Calculated properties

[r²SCAN+U shifted to the HSE06 gap] Bi6FeNb3O18 [P1]: long-wavelength refractive index = 2.34, electronic contribution to the dielectric constant = 5.47, optical constant n at 589 nm = 2.42, birefringence Δn at long wavelengths = 0.057, Δn(589 nm) = 0.066, Abbe's number = 22
[r²SCAN with HSE06 band edges] Nb₂Sr₄O₉ [P6₃/m], lithium on the strontium site (Li_Sr), Wyckoff position 4f (1/3, 2/3, 0.14) (remark: further charges may be stable): charge-state transition level (-/+) referenced to the VBM = 1.17 eV, charge-state transition level (-/+) under the CBM = 4.25 eV
[r²SCAN and r²SCAN+rVV10] frolovite (calcium metaborate tetrahydrate): maximum polar-mode LO frequency ω_LO = 3760 1/cm
[r²SCAN shifted to the HSE06 gap] CaB12H12 [C2/c]: long-wavelength refractive index = 1.83, electronic contribution to the dielectric constant = 3.34, optical constant n at 589 nm = 1.86, birefringence Δn at long wavelengths = 0.025, Δn(589 nm) = 0.027, Abbe's number = 40
[DFT (PBEsol)] RuFe₂Te₆ [P3̄1m]: shear modulus = 83 GPa, modulus of elasticity in tension = 200 GPa
[r²SCAN+U+rVV10] (NH₄)₂VOF₄·H₂O [P2₁/c]: EFG V_zz (V) = 4.81 ×10²¹ V/m², η of the EFG at V = 0.12, magnitude of the V quadrupole coupling constant = 6.04 MHz, max. NQR freq. (V) = 1.29 MHz
[r2SCAN meta-GGA] ScSi₃N₅ [Pnma]: ΔE_f = -1.40 eV/atom
[vdW-DF-cx] SnAuSb [P3m1], pressure: 3 GPa: softest optical mode frequency at q = 0 (negative if unstable) = 105.5 1/cm
[r2SCAN meta-GGA] MgBiTeO₆ [P3̄1c] (remark: has imaginary modes; without LO-TO splitting): highest Γ-point phonon frequency = 677 1/cm
[revTPSS] ordered Mo₀.₅W₀.₅Pt₂Si₃ [Pm] (remark: doubtful: it includes the strain energy of another functional's geometry): mixing enthalpy with respect to Pmc21 MoPt₂Si₃ and Pmc21 WPt₂Si₃ = -0.409 meV atom⁻¹
[r2SCAN meta-GGA] ordered Ba₁.₅Sr₀.₅CaMoO₆(100) slab [P4̄m2]: surface energy γ = 1.05 J/m^2
[r²SCAN+rVV10 shifted to the HSE06 gap] Ca2AlO3Cl [P4/nmm]: absorption threshold for vertical transitions at α = 1 μm⁻¹ = 7.04 eV, calculated optical absorption onset relative to E_g = 1.37 eV, absorption threshold for vertical transitions at α = 10 μm⁻¹ = 7.44 eV, optical absorption coefficient for vertical transitions at a wavelength of 589 nm = 0.00 per μm, theoretical maximum power conversion efficiency of a 0.5 μm thick solar cell from direct absorption = 0.0 %
[HSE06 hybrid DFT] NbLiAs₂O₆ [C2]: calculated band-gap energy = 4.50 eV
[r²SCAN shifted to the HSE06 gap] Sr₂CN₂BrCl [Cm]: absorption threshold for vertical transitions at α = 1 μm⁻¹ = 5.93 eV, calculated optical absorption onset relative to E_g = 0.58 eV, absorption threshold for vertical transitions at α = 10 μm⁻¹ = 5.99 eV, optical absorption coefficient for vertical transitions at a wavelength of 589 nm = 0.00 per μm, theoretical maximum power conversion efficiency of a 0.5 μm thick solar cell from direct absorption = 0.0 %
[r²SCAN+rVV10] hexagonal Co (0001) grown on trigonal TiSe₂ (0001): separation work = 1.38 J/m^2, closest atomic contact across the interface = 2.33 Å, contact potential difference (CPD) = -0.23 eV
[HSE06 hybrid DFT] ordered InP₀.₂₅As₀.₂₅Sb₀.₅ [Amm2], pressure: 1 GPa: calculated band-gap energy = 0.34 eV
[r²SCAN+rVV10] Ga2TeS4 [I4/m]: average QTAIM charge of Ga = 1.30 e, average QTAIM charge of Te = 0.69 e, average QTAIM charge of S = -0.82 e
[HSE06 with spin–orbit coupling] BiMgSrF [P4/nmm]: a-axis electrical conductivity per relaxation time σ/τ of the undoped material at 600 K = 0.0032 ×10¹⁸ per Ω m s, a-axis electrical conductivity per relaxation time σ/τ of the undoped material at 900 K = 0.071 ×10¹⁸ per Ω m s, intrinsic electrical conductivity in the c direction divided by the relaxation time at 600 K = 0.00041 ×10¹⁸ per Ω m s, intrinsic electrical conductivity in the c direction divided by the relaxation time at 900 K = 0.010 ×10¹⁸ per Ω m s
[r2SCAN meta-GGA] Zn₂Ba₂B₆O₁₃(001) slab [P1̄], O-terminated, with Zn beneath: surface energy γ = 0.44 J/m^2
[GW (G₀W₀@PBE)] NbNaSe₂ [P6₃/mmc]: calculated band-gap energy = 0.82 eV
[r2SCAN meta-GGA] Au₅Pt₅Ba₂ [Pmmm]: average QTAIM charge of Ba = 1.41 e, average QTAIM charge of Pt = -0.34 e, average QTAIM charge of Au = -0.23 e
[r²SCAN+U] NiCr3(OH)6Cl2 [R-3m]: average QTAIM charge of Ni = 1.33 e, average QTAIM charge of Cr = 1.48 e, average QTAIM charge of O = -1.30 e, average QTAIM charge of H = 0.60 e, average QTAIM charge of Cl = -0.78 e
[r²SCAN+rVV10] Ni₂Ca₂Ge(100) slab [C2/c], 8.9-Å-thick slab: vacuum work function = 2.93 eV
[r²SCAN+rVV10] K2NaInSb2 [Cmce], (130) surface, ending in K over Sb, K, NaIn, Sb, K and Sb, from the bulk band edges: surface ionization energy = 2.89 eV